{"formula": "Hg3MnSe4", "sg": "P-43m", "case": "AFM, alternating (001) planes", "xc": "WC", "net moment [μB per atom]": 0.00}
{"formula": "Ba2GeTe2S2", "sg": "P21/m", "case": "at T = 300 K", "xc": "r²SCAN+rVV10", "frequency below which heat is carried (50%) [cm-1]": 28, "frequency below which heat is carried (90%) [cm-1]": 69}